1. cubic AgBr(110)/orthorhombic AlInN2(100) [wurtzite (11-20)]: r²SCAN+rVV10 with HSE06 band edges valence-band offset (AgBr minus AlInN2) 0.18 eV, conduction-band offset (AgBr minus AlInN2) -0.39 eV
2. cubic InSb(110)/tetragonal ZnSnSb2(110): r²SCAN+rVV10 (remark: not checked against measurements) valence-band offset (InSb minus ZnSnSb2) -0.12 eV, conduction-band offset (InSb minus ZnSnSb2) -0.29 eV
3. tetragonal AgInTe2(001)/cubic Ca3SnO(100): r²SCAN+rVV10 with HSE06 band edges valence-band offset (AgInTe2 minus Ca3SnO) -1.24 eV, conduction-band offset (AgInTe2 minus Ca3SnO) -0.685 eV
4. cubic ScNiSb(110)/rhombohedral LaAlO3(11-20): r²SCAN+rVV10 with HSE06 band edges valence-band offset (ScNiSb minus LaAlO3) 4.53 eV, conduction-band offset (ScNiSb minus LaAlO3) -0.35 eV
5. C2/c Y2GeO5(20-1) on R-3m RbTmO2(0001): r²SCAN+rVV10 with HSE06 band edges (remark: 4f levels left out) valence-band offset (Y2GeO5 minus RbTmO2) -4.49 eV, conduction-band offset (Y2GeO5 minus RbTmO2) -3.74 eV
6. trigonal Pr2O3(01-11)/tetragonal AgGaTe2(110): r²SCAN+rVV10 with HSE06 band edges (remark: 4f levels left out) valence-band offset (Pr2O3 minus AgGaTe2) -2.32 eV, conduction-band offset (Pr2O3 minus AgGaTe2) 1.81 eV
7. rhombohedral CrI3(0001)/hexagonal WSe2(0001): r²SCAN+rVV10 with HSE06 band edges valence-band offset (CrI3 minus WSe2) -0.749 eV, conduction-band offset (CrI3 minus WSe2) -0.685 eV
8. HfO2(010) (Pbca)/orthorhombic Ba2ZnBi2(010): r²SCAN+rVV10 with HSE06 band edges valence-band offset (HfO2 minus Ba2ZnBi2) -5.08 eV, conduction-band offset (HfO2 minus Ba2ZnBi2) 0.90 eV
9. cubic Li2S(110)/orthorhombic CsPbBr3(010): r²SCAN+rVV10 with HSE06 band edges valence-band offset (Li2S minus CsPbBr3) -0.712 eV, conduction-band offset (Li2S minus CsPbBr3) 1.95 eV
10. monoclinic SrSiO3(10-1)/rhombohedral Sb2Te3(0001): r²SCAN+rVV10 with HSE06 band edges valence-band offset (SrSiO3 minus Sb2Te3) -3.32 eV, conduction-band offset (SrSiO3 minus Sb2Te3) 2.93 eV
11. orthorhombic BaMgF4(010)/tetragonal SnO2(100): r²SCAN+rVV10 with HSE06 band edges valence-band offset (BaMgF4 minus SnO2) -1.78 eV, conduction-band offset (BaMgF4 minus SnO2) 4.84 eV
12. tetragonal AlGaAs2(001) [zincblende (100)]/tetragonal ZnSiAs2(100), fit 4: r²SCAN+rVV10 (remark: not checked against measurements) valence-band offset (AlGaAs2 minus ZnSiAs2) -0.16 eV, conduction-band offset (AlGaAs2 minus ZnSiAs2) -0.11 eV